First-principles data

r2SCAN+rVV10 predicts that ordered Hf1.5Zr1.5O5Se (31-1) (Pc, monoclinic) has a surface energy per unit area of 1.51 J/m^2.